Q: What does r²SCAN give for Al3Cu4 (space group Immm)?
A: The volume of the unit cell (Z = 2) is 179.2 Å³.

Task: estimate the GGA-PBEsol result for As3Ca2Cd2K (space group R-3m).
Answer: volume of the unit cell (hexagonal axes, 24 atoms) 685.3 Å³

Q: What does HSE06+D3 give for Hg2Ru2O7 (space group Fd-3m)?
A: The volume of the unit cell (Z = 8) is 1040 Å³ and the volume per atom is 11.82 Å³.

Q: What does GGA-PBEsol give for STeZn2 (space group P-4m2)?
A: The volume of the unit cell (4 atoms) is 93.36 Å³ and the volume per atom is 23.34 Å³.

Q: What does r²SCAN give for SrGe (space group Cmcm)?
A: The volume of the unit cell is 461.1 Å³ and the number of formula units Z is 8.

Q: What does GGA-PBE give for 2H-GaP?
A: The volume of the unit cell is 83.52 Å³ and the number of formula units Z is 2.

Task: estimate the r²SCAN result for AuPdPt (space group P4/nmm).
Answer: volume of the unit cell (Z = 4) 190.4 Å³

Task: estimate the r²SCAN+U result for AgF6U (space group P42/mcm).
Answer: volume of the unit cell (Z = 2) 255.4 Å³

Q: What does SG4 give for CuAlSeTe (space group Cc)?
A: The volume of the unit cell is 381.3 Å³ and the number of atoms in the cell is 16.

Q: What does optB86b-vdW give for PdSeTe (space group P3m1)?
A: The volume of the unit cell (3 atoms) is 66.26 Å³ and the volume per atom is 22.09 Å³.

Q: What does r²SCAN give for Sc2Si (space group Pnma)?
A: The volume of the unit cell is 245.4 Å³, the number of formula units Z is 4 and the volume per atom is 20.45 Å³.

Task: estimate the r²SCAN result for F5ORbTe (space group P1).
Answer: volume of the unit cell (8 atoms) 131.0 Å³ and volume per atom 16.38 Å³

Q: What does HSE06 give for columbite-type O2Sn?
A: The volume of the unit cell is 141.5 Å³ and the number of atoms in the cell is 12.

Q: What does LAK give for Al2PtTi (space group P4/mmm)?
A: The volume of the unit cell is 61.94 Å³ and the number of atoms in the cell is 4.

Task: estimate the r²SCAN result for CuLa2Ru (space group P21/m).
Answer: volume of the unit cell 193.2 Å³ and number of formula units Z 2

Task: estimate the PET-MAD-S 1.6 (machine-learned potential) result for Ag2Cs2Te4Ti (space group P42/mcm).
Answer: volume of the unit cell (Z = 2) 645.1 Å³ and volume per atom 35.84 Å³

Q: What does LDA give for Na2CdGe2Se6 (space group Cc)?
A: The volume of the unit cell is 1134 Å³ and the number of formula units Z is 4.

Q: What does GGA-PBEsol give for chalcopyrite As2BeGe?
A: The volume of the unit cell is 314.2 Å³ and the number of formula units Z is 4.

Task: estimate the r²SCAN result for Ga2Al2PNSb2 (space group P2).
Answer: volume of the unit cell 169.9 Å³ and number of atoms in the cell 8

Task: estimate the PET-OMat-S (machine-learned potential) result for Mg4NiPd2Ag (space group R-3m).
Answer: volume of the unit cell (hexagonal axes, 24 atoms) 389.7 Å³

Q: What does r²SCAN+U give for Li4O6TaV (space group C2)?
A: The volume of the unit cell (24 atoms) is 220.1 Å³ and the volume per atom is 9.170 Å³.

Task: estimate the r²SCAN result for Ca2Rh3Si5 (space group Ibam).
Answer: volume of the unit cell (40 atoms) 657.2 Å³

Q: What does PBE+U give for K2FeTe2O6 (space group C2/m)?
A: The volume of the unit cell (22 atoms) is 389.6 Å³.

Task: estimate the GGA-PBEsol result for CsI6LuRb2 (space group R3).
Answer: volume of the unit cell (hexagonal axes, 30 atoms) 1533 Å³